First-principles data

[GGA-PBEsol] ilmenite-type cadmium metastannate, +1.5% strain along [11-20], no Poisson relaxation: calculated energy gap = 1.0 eV [measured: unstrained CdSnO3 (ilmenite, R-3): band gap 3.07 eV]
[r²SCAN] Ca4Ag2Zn [R-3m]: calculated energy gap = 0.0 eV
[HSE] lithium tungsten oxide-IV: calculated energy gap = 5.2 eV [measured: Li2WO4 (R-3): optical gap 3.5 eV (indirect-transition Tauc fit, Kubelka-Munk Tauc plot)]
[r²SCAN] Zn3Cu2La3 [Cmcm]: calculated energy gap = 0.0 eV
[HSE] NiCs2Te2 [Cmmm]: calculated energy gap = 1.5 eV
[HSE] Al3Au2IrZrHf2 [Amm2], (010) slab, t_film = 5.8 Å: calculated energy gap = 0.0 eV